Computed values

| Formula | Symmetry | Theory | Temperature coefficient of the conduction band edge at 300 K (fixed lattice) [meV/K] | Zero-point shift ΔE_CBM excluding lattice expansion [meV] | Fixed-lattice ΔE_CBM(300 K) [meV] |
|---|---|---|---|---|---|
| CuBeGaSe3 | Cm, no. 8 | DFT (r2SCAN) | -0.22 | -34 | -82 |